Calculated properties

Ga4PAs3 (space group P-43m); PET-MAD-S 1.6 (machine-learned potential); volume of the conventional unit cell (8 atoms) 177.3 Å³
CaO<sub>2</sub>H<sub>2</sub>-II; PBE; volume of the conventional unit cell (Z = 4) 198.6 Å³
InB3N3P (space group Imm2); rev-vdW-DF2; volume of the conventional unit cell (Z = 2) 215.0 Å³
CoIrGe2 (space group Pmn21); PBEsol; volume of the conventional unit cell 114.0 Å³; number of atoms in the cell 8; volume per atom 14.25 Å³
CsKBiF<sub>6</sub> (space group P3m1, no. 156); SevenNet-0 (machine-learned potential); volume of the conventional unit cell 184.0 Å³; number of atoms in the cell 9
Ca<sub>2</sub>MnCuO<sub>6</sub> (space group P4/mmm, no. 123); PBEsol; volume of the conventional unit cell 104.2 Å³; number of formula units Z 1
Tm<sub>2</sub>Ni<sub>4</sub>Ga<sub>3</sub> (space group Cmce, no. 64); r2SCAN; volume of the conventional unit cell (36 atoms) 540.7 Å³; volume per atom 15.02 Å³
InGaSe<sub>2</sub> (space group P-6m2, no. 187); LDA; volume of the conventional unit cell (8 atoms) 204.6 Å³
Li<sub>2</sub>MgZrS<sub>4</sub> (space group C2/m, no. 12); r2SCAN; volume of the conventional unit cell 569.6 Å³; number of atoms in the cell 32
lithium perchlorate (space group Pnma, no. 62); rev-vdW-DF2; volume of the conventional unit cell 285.8 Å³; number of formula units Z 4
Re<sub>2</sub>TcO<sub>7</sub> (space group I-4m2, no. 119); r2SCAN; volume of the conventional unit cell (20 atoms) 253.6 Å³
Mo<sub>4</sub>Fe<sub>3</sub>Si<sub>5</sub> (space group Amm2, no. 38); r2SCAN; volume of the conventional unit cell (Z = 2) 295.7 Å³